DFT results

DFT (r2SCAN) predicts that Cr₈N (P4₂/mnm) has an energy above the convex hull of 104 meV atom⁻¹, a cohesion energy of 3.72 eV per atom, a density of states at the Fermi level of 0.47 per eV per atom, a γ_band of 9.90 mJ/(mol K²) and a density of 6.52 g/cm^3. r2SCAN+rVV10 predicts that CoVTe4 (Pmn21) has an energy above the convex hull of 72 meV atom⁻¹, a cohesion energy of 3.62 eV per atom, a density of states at the Fermi level of 0.31 per eV per atom, a γ_band of 4.32 mJ/(mol K²), a density of 7.02 g/cm^3 and a spin-orbit-corrected formation energy per atom of -0.295 eV per atom. DFT (r2SCAN) gives Au₆HfTi₂ (C2/m) an energy above the convex hull of 84 meV atom⁻¹, a cohesion energy of 4.47 eV per atom, a density of states at the Fermi level of 0.62 per eV per atom, a γ_band of 13.14 mJ/(mol K²), a density of 15.26 g/cm^3 and a spin-orbit-corrected formation energy per atom of -0.473 eV per atom. DFT (r2SCAN) predicts that Ni₆PdPt₃ (P2₁/m) has an energy above the convex hull of 49 meV atom⁻¹, a cohesion energy of 4.95 eV per atom, a density of states at the Fermi level of 0.90 per eV per atom, a γ_band of 21.2 mJ/(mol K²), a density of 13.65 g/cm^3 and a spin-orbit-corrected formation energy per atom of -0.039 eV per atom. DFT (r2SCAN) gives Ag₃Ba₄Ir (Pm) an energy above the convex hull of 58 meV atom⁻¹, a cohesion energy of 3.21 eV per atom, a density of states at the Fermi level of 0.62 per eV per atom, a γ_band of 11.60 mJ/(mol K²), a density of 6.60 g/cm^3 and a spin-orbit-corrected formation energy per atom of -0.211 eV per atom. DFT (r2SCAN) predicts that GeY₂Zn (P2₁/m) has an energy above the convex hull of 49 meV atom⁻¹, a cohesion energy of 4.12 eV per atom, a density of states at the Fermi level of 0.61 per eV per atom, a γ_band of 5.72 mJ/(mol K²) and a density of 5.62 g/cm^3. DFT (r2SCAN) predicts that NiPd12Pt3 (P4/mmm) has an energy above the convex hull of 28 meV atom⁻¹, a cohesion energy of 4.44 eV per atom, a density of states at the Fermi level of 1.30 per eV per atom, a γ_band of 49.1 mJ/(mol K²), a density of 13.49 g/cm^3 and a spin-orbit-corrected formation energy per atom of -0.013 eV per atom. DFT (r2SCAN) gives AgCuZr₂ (P4mm) an energy above the convex hull of 38 meV atom⁻¹, a cohesion energy of 4.64 eV per atom, a density of states at the Fermi level of 0.56 per eV per atom, a γ_band of 5.32 mJ/(mol K²) and a density of 7.86 g/cm^3. DFT (r2SCAN) gives CuSb₂Zn (Amm2) an energy above the convex hull of 129 meV atom⁻¹, a cohesion energy of 2.56 eV per atom, a density of states at the Fermi level of 0.29 per eV per atom, a γ_band of 2.76 mJ/(mol K²), a density of 6.95 g/cm^3 and a spin-orbit-corrected formation energy per atom of 0.058 eV per atom. DFT (r2SCAN) gives Cu₇Ni (Fm3̄m) an energy above the convex hull of 6 meV atom⁻¹, a cohesion energy of 3.98 eV per atom, a density of states at the Fermi level of 0.30 per eV per atom, a γ_band of 5.60 mJ/(mol K²) and a density of 9.27 g/cm^3. r2SCAN+rVV10 predicts that PSe₄Yb (P1̄) has an energy above the convex hull of 14 meV atom⁻¹, a cohesion energy of 3.61 eV per atom, a density of states at the Fermi level of 0.49 per eV per atom, a γ_band of 7.02 mJ/(mol K²), a density of 5.51 g/cm^3 and a spin-orbit-corrected formation energy per atom of -0.858 eV per atom. DFT (r2SCAN) gives HfRu₄Ti₅ (P4/mmm) an energy above the convex hull of 37 meV atom⁻¹, a cohesion energy of 6.15 eV per atom, a density of states at the Fermi level of 0.45 per eV per atom, a γ_band of 10.7 mJ/(mol K²), a density of 8.88 g/cm^3 and a spin-orbit-corrected formation energy per atom of -0.653 eV per atom.